{"compound": "Sc4NbCo5", "space_group": "P4/mmm", "method": "r2SCAN", "density of states at the Fermi energy [per eV per atom]": 0.46}